M06 predicts that Ba2AuAs (barium gold arsenide) (Fm-3m) has a calculated band gap of 1.41 eV.